DFT results

With PBEsol+DMFT, we obtain for Ru₂B₃ in P6₃/mmc a Sommerfeld coefficient γ of 2.490 mJ/(mol K²).
Calculations on Hf6ON in P-31c with r²SCAN yield a hull distance of 4 meV atom⁻¹, an E_coh of 6.98 eV/atom, a DOS(EF) of 0.61 per eV per atom, a bare Sommerfeld coefficient of 11.52 mJ/(mol K²), a crystallographic density Dx of 13.26 g/cc and a formation energy with SOC of -1.254 eV/atom.
With r2SCAN+rVV10, we obtain for a-La₂O₃-ZrO₂-Ta₂O₅ (37.9 mol% La₂O₃ and 5 mol% Ta₂O₅, balance ZrO₂) (remark: a learned potential made the glass) a phonon contribution to the entropy at 300 K of 2.75 k_B per atom and an energy of zero-point motion of 58.4 meV atom⁻¹.
With GGA-PBEsol, we obtain for B11 TiAu in P4/nmm a min. optical phonon freq. at Γ (imag. as negative) of 105.4 cm⁻¹, an average linear CTE at 300 K of 9.556 ×10⁻⁶ K⁻¹, a Grüneisen coefficient at a temperature of 300 K of 1.925, a heat capacity at 300 K under constant pressure of 48.42 J/(mol K) and a 298.15 K entropy of 70.36 J/(mol K).
With r2SCAN+rVV10, we obtain for a-SrO-ZrO₂ (50 mol% ZrO₂, balance SrO) (remark: a learned potential made the glass) a phonon contribution to the entropy at 300 K of 2.75 k_B per atom and an energy of zero-point motion of 58.2 meV atom⁻¹.
With PBEsol+DMFT, we obtain for Ti₂Pt in I4/mmm a Sommerfeld coefficient γ of 4.335 mJ/(mol K²).
With PBEsol+DMFT, we obtain for D019 WCo3 in P63/mmc a Sommerfeld coefficient γ of 18.796 mJ/(mol K²).
Calculations on LuCrO₄ in C2/c (keeping the LuMoO₄ lattice) with PBEsol+DMFT yield a Sommerfeld coefficient γ of 26.352 mJ/(mol K²).